DFT results

r2SCAN with HSE06's shift gives a-Ge–Se–S (24 at.% Ge, 60 at.% Se and 16 at.% S) (remark: a learned potential made the glass) a refractive index at a wavelength of 1550 nm of 2.347.
r2SCAN with HSE06's shift predicts that amorphous Ge7Te65Se28 (remark: a learned potential made the glass) has a refractive index at a wavelength of 1550 nm of 4.256.
r2SCAN with HSE06's shift predicts that amorphous Si25Te50Se25 (remark: a learned potential made the glass) has a refractive index at a wavelength of 1550 nm of 2.965.
r2SCAN with HSE06's shift predicts that a-Sb–Se (57 at.% Sb and 43 at.% Se) (remark: a learned potential made the glass) has a refractive index at a wavelength of 1550 nm of 4.447.
r2SCAN with HSE06's shift gives a-Ge–Sb–Te–Se (32 at.% Ge, 26 at.% Sb, 28 at.% Te and 14 at.% Se) (remark: a learned potential made the glass) a refractive index at a wavelength of 1550 nm of 4.697.
r2SCAN with HSE06's shift gives amorphous Ge28Se36Te36 (remark: a learned potential made the glass) a refractive index at a wavelength of 1550 nm of 3.149.
r2SCAN with HSE06's shift gives a-Ga–As–Te (6 at.% Ga, 36 at.% As and 58 at.% Te) (remark: a learned potential made the glass) a refractive index at a wavelength of 1550 nm of 4.310.
r2SCAN with HSE06's shift predicts that a-Ge–As–Te–Se (27 at.% Ge, 25 at.% As, 29 at.% Te and 19 at.% Se) (remark: a learned potential made the glass) has a refractive index at a wavelength of 1550 nm of 3.915.
r2SCAN with HSE06's shift predicts that a-Si–Sb–Te (18 at.% Si, 19 at.% Sb and 63 at.% Te) (remark: a learned potential made the glass) has a refractive index at a wavelength of 1550 nm of 3.681.
r2SCAN with HSE06's shift predicts that a-Ge–Sb–Te (7 at.% Ge, 17 at.% Sb and 76 at.% Te) (remark: a learned potential made the glass) has a refractive index at a wavelength of 1550 nm of 4.952.
r2SCAN with HSE06's shift predicts that a-Ge–Sb–Te–Se (48 at.% Ge, 7 at.% Sb, 15 at.% Te and 30 at.% Se) (remark: a learned potential made the glass) has a refractive index at a wavelength of 1550 nm of 4.511.
r2SCAN with HSE06's shift predicts that a-Ge–Sb–Se (5 at.% Ge, 7 at.% Sb and 88 at.% Se) (remark: a learned potential made the glass) has a refractive index at a wavelength of 1550 nm of 2.818.
r2SCAN with HSE06's shift gives amorphous Sb27Ge8Se57Te8 (remark: a learned potential made the glass) a refractive index at a wavelength of 1550 nm of 3.137.
r2SCAN with HSE06's shift gives a-In–Sn–Se (19 at.% In, 11 at.% Sn and 70 at.% Se) (remark: a learned potential made the glass) a refractive index at a wavelength of 1550 nm of 2.978.
r2SCAN with HSE06's shift gives amorphous Ge13Se49Te38 (remark: a learned potential made the glass) a refractive index at a wavelength of 1550 nm of 3.459.
r2SCAN with HSE06's shift gives a-Ge–Te–Se (16 at.% Ge, 20 at.% Te and 64 at.% Se) (remark: a learned potential made the glass) a refractive index at a wavelength of 1550 nm of 2.884.